First-principles data

With PET-MAD-S 1.6+D3(BJ) (machine-learned potential), we obtain for a two-dimensional (2D) nanosheet of Pb3SnO4 in #6 (1-layer) a cleavage energy of 0.45 J/m2.
With optB88-vdW, we obtain for a sheet of α-SnSe in Pnma (4 layers) (remark: doubtful) a cleavage energy of 0.44 J/m2.
Calculations on a two-dimensional (2D) nanosheet of Al2PbGeI2 in #156 (1-layer) with PBE+D3(BJ) yield a cleavage energy of 0.32 J/m2.
Calculations on a two-dimensional (2D) nanosheet of graphite (C) in #194 (4-layer slab) with vdW-DF2 yield a cleavage energy of 0.44 J/m2.